DFT results

Compound & Theory & Remark & Result \\
\hline
cubic Al(111)/orthorhombic Ca2SnO4(010) junction & r2SCAN+rVV10 & this method failed a lab check: work of separation & interfacial work of separation 2.13 J/m^2 \\
tetragonal Pd4Se(001)/cubic LaBi(100) junction & r2SCAN+rVV10 & - & interfacial work of separation 2.30 J/m^2; shortest film–substrate distance 2.54 Å; junction contact potential 0.93 eV \\